First-principles data

Crystal  Symmetry  System  Method  Remark  Result
Li2MnSe4Sn  I-4, No. 82  +1.5% biaxial strain in the (110) plane  DFT (r2SCAN)  doubtful  directionally averaged hole effective mass (harmonic mean) 0.911 m_0
orthorhombic perovskite potassium calcium fluoride  -  S substituting for F, site 8d at 0.21 0.54 0.71  DD-RSH-CAM  further charges may be stable  (−/0) acceptor level above the valence band 8.17 eV; (−/0) acceptor level below the conduction band 5.15 eV
Ba3ScRu2O9  P-3m1  -  DFT (r2SCAN)  -  average net Bader charge per Ba atom 1.58 e; average net Bader charge per Sc atom 2.07 e; average net Bader charge per Ru atom 1.96 e; average net Bader charge per O atom -1.19 e
Y2O3-doped ZrO2 glass (6.4 mol% Y2O3)  -  -  r2SCAN+rVV10  a learned potential made the glass  glass-limit thermal conductivity at room temperature from Cahill's formula 1.1 W/m·K; high-temperature minimum thermal conductivity (Cahill model) 1.3 W/m·K; vL 6.04 km/s; transverse elastic wave velocity 3.13 km/s